Simulation summary

[HSE06] monoclinic BeGe3O9Ti (C2/m): computed Eg = 3.76 eV